| Formula | Symmetry | Case | Theory | Average volume per atom [Å^3/atom] |
|---|---|---|---|---|
| monoclinic Mg2AgZn2Hg | C2/m | +2.25% (001) biaxial strain | r²SCAN | 18.7 |